* CdZn4Se5 [I-4m2]: r2SCAN meta-GGA conventional cell volume 477.3 Å³, number of formula units Z 2, volume per atom 23.86 Å³
* tetragonal Al2MgSe4 [I-4]: r2SCAN meta-GGA unit-cell volume 357.9 Å³, number of atoms in the cell 14, volume per atom 25.57 Å³
* rhombohedral CaHfO3 (calcium hafnium oxide) [R-3]: SOGGA11 unit-cell volume (hexagonal axes) 423.3 Å³, number of formula units Z 6
* trigonal RhNaTe2 [P-3m1]: r2SCAN meta-GGA conventional cell volume (4 atoms) 100.5 Å³, volume per atom 25.11 Å³
* tetragonal PbLi2NAs [P4/mmm]: DFT-LDA unit cell volume 76.51 Å³, number of formula units Z 1
* tetragonal In2Ni2Sr [I4/mmm]: r2SCAN meta-GGA unit-cell volume (10 atoms) 207.8 Å³
* tetragonal SnZrSe2S2 [P-4]: SevenNet-0 (machine-learned potential) volume of the conventional unit cell 395.5 Å³, number of atoms in the cell 12, volume per atom 32.96 Å³
* orthorhombic Cu2CsCl3 [Cmcm]: PET-OMat-S (machine-learned potential) conventional cell volume 668.0 Å³, number of formula units Z 4
* orthorhombic AlInO3 [Pna2_1]: r2SCAN meta-GGA cell volume (Z = 8) 452.8 Å³, volume per atom 11.32 Å³
* cubic YLuCl6 [Fm-3m]: r²SCAN0 cell volume (Z = 4) 1130 Å³
* hexagonal TlSc2RbSe4 [P-6m2]: HSE06 hybrid DFT conventional cell volume 214.9 Å³, number of formula units Z 1
* monoclinic Sc2Mn2S5 [C2/m]: r²SCAN+rVV10 cell volume 350.3 Å³, number of formula units Z 2
* trigonal AlGaInAs3 [P3m1]: SevenNet-0 (machine-learned potential) unit cell volume 153.4 Å³, number of formula units Z 1
* monoclinic PtIBr [Cm]: r²SCAN+rVV10 unit-cell volume 182.2 Å³, number of atoms in the cell 6
* Cd3ZnS3Te [R3m]: vdW-DF volume of the conventional unit cell (hexagonal axes) 665.4 Å³, number of formula units Z 3
* tetragonal Ta9B8 [I-4m2]: r2SCAN meta-GGA cell volume V 396.1 Å³, number of atoms in the cell 34, volume per atom 11.65 Å³
* monoclinic Sb2Se2Te [C2/m]: rev-vdW-DF2 unit cell volume 288.1 Å³, number of atoms in the cell 10, volume per atom 28.81 Å³
* rhombohedral Al3In5P8 [R3m]: r2SCAN meta-GGA conventional cell volume (hexagonal axes) 1138 Å³, number of atoms in the cell 48, volume per atom 23.72 Å³
* tetragonal InNi7As2 [I4/mmm]: r2SCAN meta-GGA unit cell volume 259.0 Å³, number of formula units Z 2
* In16O17 [I-4m2]: r2SCAN meta-GGA unit-cell volume (66 atoms) 1153 Å³
* monoclinic Bi2SbFe3O9 [C2/m]: PBE+U unit-cell volume (Z = 4) 756.0 Å³
* ilmenite-type magnesium metasilicate: DFT (PBEsol) unit cell volume (hexagonal axes, Z = 6) 265.1 Å³, volume per atom 8.837 Å³
* rhombohedral SnCu6 [R-3m]: DFT (PBEsol) unit-cell volume (hexagonal axes, Z = 3) 271.4 Å³
* monoclinic Sr2PaCmO6 [P2_1/c]: r2SCAN meta-GGA unit cell volume 322.2 Å³, number of atoms in the cell 20, volume per atom 16.11 Å³
* Y2CBrCl [P1]: HSE06+D3 volume of the conventional unit cell 346.3 Å³, number of atoms in the cell 15
* rhombohedral V2Nb5 [R-3m]: PET-OMat-S (machine-learned potential) volume of the conventional unit cell (hexagonal axes, 21 atoms) 357.0 Å³
* cubic Ga15InN16 [I-43m]: r2SCAN meta-GGA conventional cell volume 743.0 Å³, number of formula units Z 2
* tetragonal ZnCu3Sb2 [P-4m2]: r2SCAN meta-GGA conventional cell volume (Z = 1) 101.3 Å³
* orthorhombic Be2MgSe3 [Cmc2_1]: r2SCAN meta-GGA conventional cell volume 476.9 Å³, number of formula units Z 4
* Nb6CN2 [P-31m]: DFT (PBE) unit cell volume 123.4 Å³, number of formula units Z 1
* CoNiSSe [P-6m2]: DFT (PBE) conventional cell volume (Z = 4) 224.5 Å³, volume per atom 14.03 Å³
* orthorhombic Ti2TaHfN4 [Pmm2]: r2SCAN meta-GGA unit cell volume 82.56 Å³, number of formula units Z 1